At the DFT-HSE06 level, a magnesium–carbon defect pair (Mg_{Ga}–C_{O}) in β-Ga₂O₃ [C2/m, No. 12] (remark: the host may rearrange around C_O–Mg_Ga(+1)) shows a charge-state transition level (2+/1+) referenced to the VBM of 2.45 eV, a charge-state transition level (2+/1+) under the CBM of 1.73 eV, a charge-state transition level (1+/0) referenced to the VBM of 3.11 eV and a charge-state transition level (1+/0) under the CBM of 1.07 eV.
At the DFT-r2SCAN level, a (0001) slab of Cu1 Er1 Ge1 [P6₃mc, No. 186] (Cu-terminated, with Ge beneath) shows a WF of 5.04 eV.